Computed values

Fe in the Cu matrix was studied in DFT-r2SCAN, where its slope of SFE versus solute concentration equals 0.822 mJ/m² per at.%, its stacking fault energy (SFE) of the pure host equals 51.1 mJ/m² and its lattice volume expansion per solute atom equals 1.30 Å3.